We ran HSE06+D3(BJ) on Sn2TiS3Se3 (P3m1) and found that its cell volume V (9 atoms) is 197.4 Å³ and its volume per atom is 21.94 Å³. When sodium yttrium sulfide (R-3m, rhombohedral) is calculated with r2SCAN meta-GGA, the cell volume V (hexagonal axes) is 271.9 Å³, the number of atoms in the cell is 12 and the volume per atom is 22.66 Å³. We ran r2SCAN meta-GGA on Ca2Lu2O5 (Cmcm) and found that its cell volume V is 487.1 Å³ and its number of atoms in the cell is 36. We ran HSE06 hybrid DFT on TiNiCuAl (P-6m2, hexagonal) and found that its cell volume V (Z = 2) is 107.9 Å³. We ran DFT (PBE) on WVN2 (Pmma, orthorhombic) and found that its cell volume V (8 atoms) is 75.92 Å³. When Cs3Pb4O6 (R3, rhombohedral) is calculated with r2SCAN meta-GGA, the cell volume V (hexagonal axes) is 1168 Å³ and the number of formula units Z is 3. When Co4ZnGa3 (Im-3m, cubic) is calculated with r2SCAN meta-GGA, the cell volume V (Z = 2) is 187.0 Å³ and the volume per atom is 11.69 Å³. When WNbO4 (Cmmm, orthorhombic) is calculated with rev-vdW-DF2, the cell volume V is 139.7 Å³, the number of formula units Z is 2 and the volume per atom is 11.65 Å³. When 3C-carborundum is calculated with AFQMC, the cell volume V (Z = 4) is 82.87 Å³. When TaMo7 (R-3m, rhombohedral) is calculated with DFT (PBEsol), the cell volume V (hexagonal axes, Z = 3) is 373.7 Å³. When AuAg6 (R-3, rhombohedral) is calculated with EAM (force field), the cell volume V (hexagonal axes) is 356.1 Å³, the number of atoms in the cell is 21 and the volume per atom is 16.96 Å³. When NbC2 (P63/mmc) is calculated with PET-OMAD-S (machine-learned potential) (remark: doubtful: it relaxed to a cell whose proportions differ from the given one's by over 8%), the cell volume V (Z = 4) is 105.6 Å³. We ran r2SCAN meta-GGA on anatase titanium(IV) oxide and found that its cell volume V (Z = 4) is 137.5 Å³. When TiV3 (P4/nmm) is calculated with r2SCAN meta-GGA, the cell volume V (Z = 2) is 114.0 Å³ and the volume per atom is 14.25 Å³. When Co5Ni (P4/mmm, tetragonal) is calculated with r2SCAN meta-GGA, the cell volume V (Z = 1) is 64.69 Å³. When ZrHfNi2Ge4 (P4mm, tetragonal) is calculated with DFT (PBEsol), the cell volume V is 125.0 Å³ and the number of atoms in the cell is 8. We ran DFT (PBEsol) on hexagonal cadmium(II) telluride (P63mc, hexagonal) and found that its cell volume V (4 atoms) is 135.5 Å³. When Rb2Li2PbO4 (C2/m) is calculated with DFT (PBEsol), the cell volume V (Z = 2) is 257.4 Å³ and the volume per atom is 14.30 Å³. We ran Stillinger-Weber (force field) on Cd2Hg3S3Se2 (Imm2, orthorhombic) and found that its cell volume V is 522.8 Å³, its number of formula units Z is 2 and its volume per atom is 26.14 Å³. We ran r2SCAN+rVV10 on FrYS4 (P4/nbm, tetragonal) and found that its cell volume V (Z = 2) is 309.5 Å³ and its volume per atom is 25.79 Å³. We ran r2SCAN meta-GGA on Zn2SiO4 (I-42d) and found that its cell volume V (28 atoms) is 317.5 Å³ and its volume per atom is 11.34 Å³. We ran rev-vdW-DF2 on TiNbS4 (P2/m, monoclinic) and found that its cell volume V (Z = 1) is 112.9 Å³. When In2GaAs3 (I-4m2) is calculated with PBE+D4, the cell volume V (Z = 2) is 321.1 Å³ and the volume per atom is 26.76 Å³. We ran DFT (PBEsol) on Co4Ga3Ge (P4/mmm, tetragonal) and found that its cell volume V is 92.59 Å³ and its number of formula units Z is 1.